We ran r2SCAN on PdV<sub>2</sub>O<sub>6</sub> (space group C2/c) and found that its c<sub>v</sub> at 298 K is 0.536 J g⁻¹ K⁻¹.